Calculated properties

Calculations on orthorhombic PdNa2ClBr3 (Amm2, orthorhombic) with DFT-PBEsol yield a unit-cell volume (Z = 2) of 371.4 Å³.
With DFT-PBE, we obtain for Ga3Sb2As (I-4m2) a unit cell volume (12 atoms) of 334.9 Å³.
With DFT-r2SCAN, we obtain for monoclinic MgNa2GeO4 (Pc, monoclinic) a volume of the conventional unit cell of 213.4 Å³, a number of formula units Z of 2 and a volume per atom of 13.34 Å³.
With PET-MAD-S 1.6 (machine-learned potential), we obtain for trigonal AgLiKF6 (P-31c, trigonal) a unit cell volume of 278.6 Å³ and a number of atoms in the cell of 18.
Calculations on rhombohedral Mo2W3Ta2 (R-3m, rhombohedral) with SCAN yield a unit cell volume (hexagonal axes, Z = 3) of 335.4 Å³.
With DFT-r2SCAN, we obtain for NaPrMn2O6 (Cmmm) a cell volume of 210.8 Å³ and a number of formula units Z of 2.
Calculations on orthorhombic RuTi3 (Immm, orthorhombic) with DFT-r2SCAN yield a unit cell volume of 125.4 Å³, a number of atoms in the cell of 8 and a volume per atom of 15.67 Å³.
Calculations on orthorhombic Al4InP2As3 (Imm2, orthorhombic) with vdW-DF yield a cell volume V of 491.1 Å³ and a number of formula units Z of 2.
With DFT-PBEsol, we obtain for skutterudite IrSb3 a unit cell volume (Z = 8) of 798.5 Å³.
With DFT-r2SCAN, we obtain for monoclinic AuLiS2 (C2/m, monoclinic) a unit cell volume of 154.0 Å³, a number of formula units Z of 2 and a volume per atom of 19.25 Å³.
Calculations on Mg2Cd3S4Se (R3m) with MACE-MPA-0 (machine-learned potential) yield a unit cell volume (hexagonal axes) of 774.5 Å³ and a number of formula units Z of 3.
With DFT-r2SCAN, we obtain for trigonal Ti14Na3N18 (P-31m, trigonal) a unit-cell volume of 365.4 Å³ and a number of formula units Z of 1.
Calculations on trigonal MoSrSbO6 (P-31c, trigonal) with r2SCAN+U yield a volume of the unit cell of 259.7 Å³ and a number of formula units Z of 2.
With DFT-PBE, we obtain for hexagonal Na3Cl2Br (P-6m2, hexagonal) a unit-cell volume of 148.2 Å³ and a number of atoms in the cell of 6.
With PET-MAD-S 1.6 (machine-learned potential), we obtain for K3RbF2Cl2 (Pm) a cell volume of 223.1 Å³, a number of atoms in the cell of 8 and a volume per atom of 27.89 Å³.
With DFT-r2SCAN, we obtain for hexagonal Ag4PdSr (P-6m2, hexagonal) a unit-cell volume (Z = 1) of 125.2 Å³.
Calculations on PdAu5Cu8 (Cmmm) with SevenNet-0 (machine-learned potential) yield a volume of the unit cell of 404.4 Å³ and a number of atoms in the cell of 28.
With r2SCAN+rVV10, we obtain for rhombohedral MgSi2 (R-3m, rhombohedral) a conventional cell volume (hexagonal axes) of 170.7 Å³, a number of atoms in the cell of 9 and a volume per atom of 18.97 Å³.
With DFT-r2SCAN, we obtain for orthorhombic Cd3RhNa (Cmmm, orthorhombic) a volume of the unit cell of 464.6 Å³ and a number of atoms in the cell of 20.
Calculations on tetragonal ScAsO4 (I41/a, tetragonal) with r2SCAN+rVV10 yield a volume of the conventional unit cell of 245.5 Å³, a number of atoms in the cell of 24 and a volume per atom of 10.23 Å³.
Calculations on orthorhombic Al3Au5AgZr3 (Imm2, orthorhombic) with EAM (force field) yield a volume of the conventional unit cell of 464.8 Å³ and a number of formula units Z of 2.
Calculations on tetragonal PdTa4 (I4/m, tetragonal) with DFT-PBEsol yield a unit cell volume of 171.0 Å³ and a number of formula units Z of 2.
With r2SCAN+U, we obtain for monoclinic FeLi2Cl5 (C2/c, monoclinic) a unit cell volume of 647.0 Å³, a number of atoms in the cell of 32 and a volume per atom of 20.22 Å³.
With DFT-PBEsol, we obtain for trigonal NbTaCN (P3m1, trigonal) a cell volume (4 atoms) of 42.69 Å³.